DFT results

DFT (r2SCAN) gives HfZrZn2Ga2 (P-3m1) an electric field gradient Vzz at Hf of -24.2 ×10²¹ V/m², a η of the EFG at Hf of 0.00, a Hf quadrupolar coupling magnitude of 1969 MHz, a highest nuclear quadrupole resonance frequency of hafnium of 422 MHz, an electric field gradient Vzz at Zr of -10.2 ×10²¹ V/m² and a η of the EFG at Zr of 0.00.
DFT (r2SCAN) gives Sr2Au3Ga5 (Ibam) a closest Au–Ga contact distance of 2.57 Å, a minimum Ga–Ga interatomic distance of 2.62 Å and a closest Sr–Ga contact distance of 3.35 Å.
r²SCAN+rVV10 gives La2OSe2 (Pnma) (for T = 600 K) a median mean free path of heat-carrying phonons of 9.5 nm, a v_median of heat-carrying phonons of 1.9 km/s and a median phonon scattering time for heat-carrying modes of 4.9 ps.
hybrid DFT (HSE06) gives a Mo atom occupying a Sb lattice site (Mo_Sb) in BaSb2O6 (P-31m) a charge-state transition level (+/0) referenced to the VBM of 2.77 eV and a charge-state transition level (+/0) under the CBM of 2.06 eV.
r²SCAN+rVV10 with HSE06 band edges gives GaAs(100) with a CaSe(100) overlayer, fit 2 an Ev(film) - Ev(substrate) of -1.18 eV and an Ec(film) - Ec(substrate) of 0.360 eV.
r²SCAN+rVV10 gives (H3O)Cl·5H2O (Pbcm) an average Bader volume per O atom of 18.4 Å^3, an average Bader volume per H atom of 1.8 Å^3 and an average Bader volume per Cl atom of 33.3 Å^3.
r²SCAN with HSE06 band edges gives a Co atom occupying a Ti lattice site (Co_Ti) in Sr6TiO8 (Fm-3m) (remark: further charges may be stable) a zero-phonon line for hole capture in charge state -2 of 2.85 eV, an E_rel (h⁺ capture at q = -2) of 1.13 eV, an avg. phonon energy (h⁺ capture at q = -2) of 41 meV, a lower bound to the Huang-Rhys S factor for hole capture at a centre in charge state -2 of 27.5, a classical energy barrier for hole capture by multiphonon emission at charge -2 of 0.66 eV and a PL peak position for radiative hole capture by the -2 charge state of 1.73 eV.
r²SCAN+U gives Ca3AcTi4O12 (Pm) a Ca 3d projected DOS at the Fermi level (states/eV per Ca atom) of 0.013, an Ac 6d projected DOS at the Fermi level (states/eV per Ac atom) of 0.019, an Ac 5f projected DOS at the Fermi level (states/eV per Ac atom) of 0.018, a Ti 3d projected DOS at the Fermi level (states/eV per Ti atom) of 0.67 and an O 2p projected DOS at the Fermi level (states/eV per O atom) of 0.020.
r²SCAN with HSE06 band edges predicts that Cu in an interstitial position (Cu_i) in Li4SeO5 (C2/c) (remark: further charges may be stable) has a charge-state transition level (+/-) referenced to the VBM of 3.46 eV and a charge-state transition level (+/-) under the CBM of 1.35 eV.
HSE06+SOC gives WMoSe3S (P-6m2) a 600 K thermoelectric power (TEP) without doping of -192 μV/K and a 900 K thermoelectric power (TEP) without doping of -157 μV/K.
DFT (r2SCAN) predicts that Ta4Ga2N (Pbam) has a C44 of 112 GPa, a C55 of 134 GPa and a C66 of 151 GPa.
BLYP predicts that BaTa2O6 (P-31m) (remark: without LO-TO splitting) has a highest-frequency Γ mode without LO–TO splitting of 733 1/cm.